First-principles data

Sr2MgMoO6 (space group I4/m), Mo vacancy; r²SCAN with HSE06 band edges (remark: further charges may be stable); unpaired electrons (charge +4) 2; unpaired electrons (charge +3) 1; unpaired electrons (charge +2) 0.00; unpaired electrons (charge -2) 0.00; unpaired electrons (charge -6) 0.00
β-Li3O4Ta (space group C2/c), Ta on the Li site (TaLi), crystallographic site 8f, atomic coordinates (0.04, 0.1, 0.13); r²SCAN with HSE06 band edges (remark: further charges may be stable); unpaired electrons (charge -3) 1; unpaired electrons (charge -4) 0.00
La2ZnPdO6 (space group P21/c), N on O's site, site 4e at 0.26 0.71 0.04; r²SCAN with HSE06 band edges; unpaired electrons (charge +1) 2; unpaired electrons (charge 0) 1; unpaired electrons (charge -1) 0.00
Sr3ScP3 (space group P21/c), Zr on Sc's site; r²SCAN+rVV10 with HSE06 band edges; unpaired electrons (charge +1) 0.00; unpaired electrons (charge 0) 1
sillimanite (Al2SiO5) (space group Pnma), interstitial O; r²SCAN with HSE06 band edges; unpaired electrons (charge +2) 0.00; unpaired electrons (charge +1) 1; unpaired electrons (charge 0) 0.00; unpaired electrons (charge -1) 1; unpaired electrons (charge -2) 0.00
As2Mg (space group I4122), Se replacing As (SeAs); r²SCAN with HSE06 band edges; unpaired electrons (charge +1) 0.00; unpaired electrons (charge 0) 1; unpaired electrons (charge -1) 0.00
2-MnP4, Se replacing P (SeP), atomic position 2i: 0.3, 0.65, 0.42; r²SCAN with HSE06 band edges (remark: further charges may be stable); unpaired electrons (charge +1) 0.00; unpaired electrons (charge 0) 1
chalcopyrite AlCuTe2, Te on the Al site (TeAl); r²SCAN+rVV10 with HSE06 band edges; unpaired electrons (charge +1) 0.00; unpaired electrons (charge 0) 1; unpaired electrons (charge -1) 0.00; unpaired electrons (charge -2) 1; unpaired electrons (charge -3) 0.00
wurtz-stannite CdLi2S4Si, S vacancy (VS), site 4b, x/a = 0.22, y/b = 0.83, z/c = 0.88; r²SCAN with HSE06 band edges (remark: further charges may be stable); unpaired electrons (charge +2) 0.00; unpaired electrons (charge +1) 1; unpaired electrons (charge 0) 0.00; unpaired electrons (charge -1) 1
chalcopyrite AgAlSe2 (space group I-42d), Al vacancy (VAl); r²SCAN with HSE06 band edges; unpaired electrons (charge +2) 1; unpaired electrons (charge 0) 3; unpaired electrons (charge -2) 1; unpaired electrons (charge -3) 0.00
LaY3O6 (space group C2), O vacancy, site 4c at 0.11 0.4 0.7; r²SCAN with HSE06 band edges (remark: further charges may be stable); unpaired electrons (charge +2) 0.00; unpaired electrons (charge +1) 1; unpaired electrons (charge 0) 0.00
M-LiO8Ta3, Li self-interstitial (Li(i)); r²SCAN with HSE06 band edges (remark: further charges may be stable); unpaired electrons (charge +1) 0.00; unpaired electrons (charge 0) 1
AlGaSe6Zn3 (space group R3), Zn vacancy (VZn); r²SCAN with HSE06 band edges; unpaired electrons (charge +2) 0.00; unpaired electrons (charge 0) 0.00; unpaired electrons (charge -1) 1; unpaired electrons (charge -2) 0.00
O3-NaRhO2 (space group R-3m), O vacancy; r²SCAN with HSE06 band edges; unpaired electrons (charge 0) 0.00; unpaired electrons (charge -1) 1; unpaired electrons (charge -2) 2
B5O12Tm3 (space group Pmna), B self-interstitial (B(i)); r²SCAN with HSE06 band edges (remark: further charges may be stable); unpaired electrons (charge +3) 0.00; unpaired electrons (charge +2) 1; unpaired electrons (charge +1) 0.00; unpaired electrons (charge -1) 0.00; unpaired electrons (charge -3) 0.00
Ga3O14SbSi2Sr3 (space group P321), N replacing O (NO), Wyckoff position 6g (0.09, 0.22, 0.77); r²SCAN with HSE06 band edges; unpaired electrons (charge +2) 1; unpaired electrons (charge +1) 0.00; unpaired electrons (charge 0) 1; unpaired electrons (charge -1) 0.00
Tm2Ti2O7 (space group Fd-3m), N on O's site, site 48f at 0.42 0.12 0.12; r²SCAN with HSE06 band edges; unpaired electrons (charge +3) 0.00; unpaired electrons (charge +2) 1; unpaired electrons (charge +1) 0.00; unpaired electrons (charge -1) 0.00
Ba3O9Sc4 (space group R-3m), Ba vacancy (VBa), crystallographic site 6c, frac. coords. [0, 0, 0.42]; r²SCAN with HSE06 band edges; unpaired electrons (charge +2) 0.00; unpaired electrons (charge +1) 1; unpaired electrons (charge 0) 0.00; unpaired electrons (charge -1) 1; unpaired electrons (charge -2) 0.00
O24Ti7Zr5 (space group Pc), Ti self-interstitial (Ti(i)); r²SCAN with HSE06 band edges; unpaired electrons (charge +4) 0.00; unpaired electrons (charge +3) 1; unpaired electrons (charge +2) 2; unpaired electrons (charge +1) 1
CuNbO3 (space group P21/c), Cu self-interstitial (Cu(i)); r²SCAN with HSE06 band edges; unpaired electrons (charge +2) 1; unpaired electrons (charge +1) 0.00
epsilon-MoO3, Mo self-interstitial (Mo(i)); r²SCAN+rVV10 with HSE06 band edges (remark: further charges may be stable); unpaired electrons (charge +6) 0.00; unpaired electrons (charge +5) 1; unpaired electrons (charge +4) 0.00; unpaired electrons (charge +3) 1; unpaired electrons (charge +1) 1; unpaired electrons (charge 0) 0.00
scheelite-type O4VY (space group I41/a), Y on the vanadium site (Y(V)); r²SCAN with HSE06 band edges (remark: further charges may be stable); unpaired electrons (charge +2) 0.00; unpaired electrons (charge -1) 1; unpaired electrons (charge -2) 0.00
BiO3Sc (space group R3c), F replacing O (FO); r²SCAN with HSE06 band edges; unpaired electrons (charge +1) 0.00; unpaired electrons (charge 0) 1; unpaired electrons (charge -1) 0.00
MgS3Zn2 (space group Imm2), Li replacing Mg (LiMg); r²SCAN with HSE06 band edges (remark: further charges may be stable); unpaired electrons (charge 0) 1; unpaired electrons (charge -1) 0.00
Ca6K2O15Si4 (space group P2/c), N replacing O (NO), at (0, 0.26, 0.25) on a 2e lattice site; r²SCAN with HSE06 band edges; unpaired electrons (charge 0) 1; unpaired electrons (charge -1) 0.00
Ag2BGaO4 (space group I-4), N replacing O (NO); r²SCAN with HSE06 band edges; unpaired electrons (charge 0) 1; unpaired electrons (charge -1) 0.00
Mg2HgZnS4 (space group I-42m), Al on Mg's site; r²SCAN with HSE06 band edges (remark: further charges may be stable); unpaired electrons (charge +1) 0.00; unpaired electrons (charge 0) 1
ordered Ga0.25Al0.75N (space group Pm), N self-interstitial (N(i)); r²SCAN with HSE06 band edges; unpaired electrons (charge +2) 1; unpaired electrons (charge +1) 2; unpaired electrons (charge 0) 1; unpaired electrons (charge -1) 0.00
alpha-CaN2Si, Al replacing Si (AlSi), crystallographic site 8c, frac. coords. [0.18, 0.23, 0.44]; r²SCAN with HSE06 band edges (remark: further charges may be stable); unpaired electrons (charge 0) 1; unpaired electrons (charge -1) 0.00
B2O6TiZn (space group P21/c), F replacing O (FO), at (0.06, 0.67, 0.9) on a 4e lattice site; r²SCAN with HSE06 band edges (remark: further charges may be stable); unpaired electrons (charge +1) 0.00; unpaired electrons (charge 0) 1
BiCuO8W2 (space group P-1), F replacing O (FO), atomic position 2i: 0.5, 0.73, 0.92; r²SCAN with HSE06 band edges (remark: further charges may be stable); unpaired electrons (charge +1) 0.00; unpaired electrons (charge 0) 1
wittichenite BiCu3S3, Cu self-interstitial (Cu(i)); r²SCAN with HSE06 band edges; unpaired electrons (charge +1) 0.00; unpaired electrons (charge 0) 1; unpaired electrons (charge -1) 0.00